Computed values

cubic Hf3 N1 Zn3 (space group Fd-3m, #227), dilute Mn dopant
functional: DFT (r2SCAN)
remark: it replaces Zn
heat of solution at saturation: -0.05 eV
change of volume: 1.4 Å³ per solute atom
solute moment: 3.4 μB

triclinic H1 In1 O4 Se1 (space group P-1, #2)
functional: DFT (r2SCAN)
mean on site force constant (In): 267 N/m
mean on site force constant (H): 274 N/m
mean on site force constant (Se): 546 N/m
mean on site force constant (O): 274 N/m